DFT results

Formula  Space group  Case  Functional  Remark  Result
orthorhombic Ba2RhPdIn4  Amm2  -  DFT-r2SCAN  -  number of electrons in occupied 5p states per Ba atom 5.9; occupied Ba 5p band center relative to the Fermi level -13.83 eV; number of electrons in occupied 4d states per Rh atom 8.6; occupied Rh 4d band center relative to the Fermi level -1.94 eV; number of electrons in occupied 4d states per Pd atom 9.4; occupied Pd 4d band center relative to the Fermi level -3.08 eV
Cs2MnNp2S6  C2/m  -  r²SCAN+rVV10  -  ΔHf -1.65 eV/atom
orthorhombic La5Al  Cmmm  -  DFT-r2SCAN  -  number of electrons in occupied 5d states per La atom 2.3; occupied La 5d band center relative to the Fermi level -0.98 eV; number of electrons in occupied 4f states per La atom 0.1; occupied La 4f band center relative to the Fermi level -0.64 eV; number of electrons in occupied 3p states per Al atom 2.0; occupied Al 3p band center relative to the Fermi level -1.26 eV
tetragonal CaSn3  P4mm  119Sn Mössbauer effect  DFT-r2SCAN  -  ⟨δ⟩ relative to CaSnO3 or SnO2 2.58 mm/s
glassy Sn-Ga-Zn-O (cation ratio Sn:Ga:Zn = 58:25:17)  -  -  r²SCAN+rVV10  a learned potential made the glass  mass density 6.168 g/cm^3; modulus of elasticity 122.459 GPa; mean coordination of the cations 5.372; bond length averaged over all bonds 2.024 Å; formation energy E_f -1.777 eV/atom
monoclinic PtSn2  P2_1/c  -  DFT-r2SCAN  -  Pt 5d partial density of states at the Fermi level per eV per Pt atom 0.15; Sn 5s partial density of states at the Fermi level per eV per Sn atom 0.053; Sn 5p partial density of states at the Fermi level per eV per Sn atom 0.47
tetragonal Ba2ZnGe2OS6  P-42_1m  T = 600 K  DFT-r2SCAN  -  κph ∥ a 1.1 W/(m·K); b-axis lattice thermal conductivity 1.1 W/(m·K); c-axis phonon thermal conductivity kph 1.0 W/(m·K)
monoclinic Rb2Cu2Si8O19  P2_1/m  -  r²SCAN shifted to the HSE06 gap  -  long-wavelength refractive index 1.50; high-frequency relative permittivity 2.26; index of refraction at 589 nm 1.51; static electronic birefringence 0.049; birefringence at 589 nm 0.055; Abbe coefficient 64
monoclinic MgAl4O7  C2/c  free holes  r²SCAN + SOC  -  thermopower at 900 K for a doping level of 1e+18 cm⁻³ 847 μV K⁻¹; thermopower at 900 K for a doping level of 1e+19 cm⁻³ 649 μV K⁻¹; thermopower at 900 K for a doping level of 1e+20 cm⁻³ 451 μV K⁻¹; thermopower at 900 K for a doping level of 1e+21 cm⁻³ 257 μV K⁻¹
monoclinic C18H16  P2_1/c  -  r²SCAN + SOC  -  spin-orbit-induced spin splitting in the valence band 0.00 meV; valence-band linear Rashba/Dresselhaus spin-splitting coefficient 0.00 eV Å; spin-orbit-induced spin splitting in the conduction band 0.00 meV; conduction-band spin-splitting constant α 0.00 eV Å
SrZnUO5  C2/c  -  DFT-r2SCAN  -  main component Vzz of the EFG tensor at Sr 12.8 ×10²¹ V/m²; (Vxx − Vyy)/Vzz at the Sr site 0.27; modulus of the strontium nuclear quadrupole coupling e²Qq/h 94.5 MHz; frequency of the uppermost Sr NQR line 15.7 MHz; main component Vzz of the EFG tensor at Zn 3.89 ×10²¹ V/m²; (Vxx − Vyy)/Vzz at the Zn site 0.10
SrCl2(111)/MgB4(100)  -  -  r²SCAN+rVV10  -  interface separation energy 0.400 J/m²; closest atomic contact across the interface 2.55 Å; interface dipole potential step ΔV 0.100 eV
cubic ScCoNiSn  F-43m  -  DFT-r2SCAN  -  intraband plasma frequency 3.32 eV; root mean square (RMS) electron velocity on the Fermi surface 5.26 ×10⁵ m/s; product of resistivity and mean free path 26.5 ×10⁻¹⁶ Ω m²; degree of spin polarization of the current 96 %
hexagonal V2WC3  P6_3/mmc  -  DFT-r2SCAN  -  net magnetic moment μ 0.00 μ_B/atom
tetragonal Nb2Co2GaBi  I-42d  T = 600 K  DFT-r2SCAN  -  100 × F_cubic/F_harmonic at classical thermal displacements 17; percent 4-phonon contribution to τ⁻¹ of heat-carrying phonons 5; 100 × κC/(κP + κC) 5
ZnGa2Se4  P-42m  interstitial H  DFT-HSE06  -  trap level Et − Ev (+1/-1) 1.93 eV; trap depth Ec − Et (+1/-1) 0.25 eV